Simulation summary

ordered HgTe0.8Se0.2 (R3m), mobile holes (h⁺) by r2SCAN + spin-orbit coupling (remark: The undoped crystal's own electrons and holes change the coefficient by 10 μV/K or more up to 10¹⁹ per cm³ at 300 K, up to 10²⁰ at 600 K and up to 10²⁰ at 900 K, and the second set's often at heavier doping and lower temperature too. Those values, of which some even have their sign reversed, hang on the overlap, and on giving electrons and holes the same relaxation time. r2SCAN can close a real gap. HSE06 gives these bands no gap) => Seebeck coefficient at 600 K and a carrier concentration of 1e+18 cm⁻³ -19 μV K⁻¹, Seebeck coefficient at 600 K and a carrier concentration of 1e+19 cm⁻³ 18 μV K⁻¹, Seebeck coefficient at 600 K and a carrier concentration of 1e+20 cm⁻³ 125 μV K⁻¹, Seebeck coefficient at 600 K and a carrier concentration of 1e+21 cm⁻³ 49 μV K⁻¹